Calculated properties

C30H34P2S2 (P1) by r2SCAN+rVV10 => energy separation ΔE to the next valence band 0.38 eV
Cu₃PO₄ (P3̄m1, #164) by r2SCAN meta-GGA => energy separation ΔE to the next valence band 0.00 eV
LaCe₂GeN₅ (I4/mcm, #140) by r2SCAN meta-GGA => energy separation ΔE to the next valence band 0.22 eV
C₆H₆O₂S (P2₁/c, #14) by r2SCAN+rVV10 => energy separation ΔE to the next valence band 0.00 eV
Sr₃As₁₄ (P2₁/c, #14) by r2SCAN+rVV10 => energy separation ΔE to the next valence band 0.00 eV
Ba₃Pb₂ThO₉ (P3̄m1, #164) by r2SCAN meta-GGA => energy separation ΔE to the next valence band 0.57 eV
Bi2O2S (I4/mmm) by r2SCAN meta-GGA => energy separation ΔE to the next valence band 0.04 eV
Ca₅Ga₂P₆ (Pbam, #55) by r2SCAN meta-GGA => energy separation ΔE to the next valence band 0.00 eV
Hf2Pt2InSb (I-42d) by r2SCAN meta-GGA => energy separation ΔE to the next valence band 0.00 eV
Li3LaP2 (P-3m1) by r2SCAN meta-GGA => energy separation ΔE to the next valence band 0.00 eV
SrGaBrCl₂ (P2₁/m, #11) by r2SCAN+rVV10 => energy separation ΔE to the next valence band 0.39 eV
TlZnInF₆ (Imma, #74) by r2SCAN meta-GGA => energy separation ΔE to the next valence band 0.52 eV